Computed values

SrNiCoF6 (space group P-31c) by r2SCAN+U → ΔE_hull 21 meV atom⁻¹, crystallographic density Dx 4.17 g/cm^3
alpha-elemental nitrogen (space group Pa-3, #205) by r2SCAN+rVV10 shifted to the HSE06 gap → photon energy at which the direct absorption coefficient reaches 10 μm⁻¹ 10.76 eV, coefficient of direct absorption for 589 nm light 0.00 per μm, maximum theoretical PV efficiency for a 0.5-micrometer-thick absorber (direct absorption only) 0.0 %
BeB2C2 (space group Pmmn) by DFT-r2SCAN → ΔE_hull 12 meV atom⁻¹, atomization energy per atom 6.43 eV atom⁻¹, crystallographic density Dx 2.33 g/cm^3
Al2SnO(BO3)2 (space group R32, #155) by DFT-r2SCAN → main Raman peak position 214 cm⁻¹, area percentage of the strongest Raman peak 19, scattering efficiency of the strongest Raman line 8.5 ×10⁻⁹ per cm per sr, sum of the scattering efficiencies of all Raman lines 46 ×10⁻⁹ per cm per sr, average electronic dielectric constant 2.89
Ti4GaSiC2 (space group P-6m2) by DFT-r2SCAN → single-crystal elastic constant C11 324 GPa, single-crystal elastic constant C12 75.2 GPa, single-crystal elastic constant C13 85.9 GPa, single-crystal elastic constant C33 317 GPa, single-crystal elastic constant C44 131 GPa
Ra2ThAu6 (space group P6/mmm, #191) by DFT-r2SCAN → V/N 27.9 A^3/atom
BiMnSbO6 (space group P-31c, #163), T = 600 K by r2SCAN+U → 50% thermal conductivity accumulation frequency 68 cm⁻¹, 90% thermal conductivity accumulation frequency 321 cm⁻¹
boron thiophosphate (BPS4) (space group I222, #23) by r2SCAN+rVV10 → single-crystal elastic constant C44 11.2 GPa, single-crystal elastic constant C55 7.2 GPa, single-crystal elastic constant C66 0.9 GPa
MgY2F8 (space group C2/m, #12), uniaxial [010] strain of +1.5% by DFT-PBEsol → ε(0) 9.3
silver potassium carbonate (KAgCO3) (space group Pcca, #54) by DFT-r2SCAN → electron–LO-phonon coupling constant αe 4.22, polaron binding energy for electrons 167 meV, polaron mass for electrons 5.8 m_0, hole–LO-phonon Fröhlich coupling αh 6.65, mean polar LO phonon energy 38 meV
LaOsSi3 (space group I4mm, #107) by DFT-r2SCAN → interband ε2 at 0.5 eV 9.8, interband ε2 at 0.75 eV 17, interband ε2 at 1 eV 37, interband ε2 at 1.25 eV 25, interband ε2 at 1.5 eV 24, interband ε2 at 2 eV 26
LaRh6AlGe3 (space group P-6m2, #187) by DFT-r2SCAN → heat of formation -0.82 eV atom⁻¹
monolayer SnSe2 on Tl(0001) by r2SCAN+rVV10 with HSE06 band edges (remark: this method failed a lab check: a barrier's change between two contacts, against spectra) → Schottky barrier height for electrons 0.048 eV, Schottky barrier height for holes 1.387 eV
KCu2BS3 (space group Pnma, #62), phosphorus at the sulfur position by r2SCAN, against HSE06's band edges (remark: relaxed again to a c axis 8% longer than its try's) → EA − EV of the dopant 1.21 eV, depth of the defect's deepest level from the nearer band edge 1.21 eV
Ag3Al4 (space group R3m, #160) by DFT-r2SCAN → wavelength of the reflectance dip 610 nm, reflectivity at the bottom of the spectral dip 80 %
CoGe2 (space group Fm-3m) by DFT-HSE06 → wavenumber of the lowest-lying optical phonon at the Brillouin zone centre (negative if imaginary) 182.3 cm⁻¹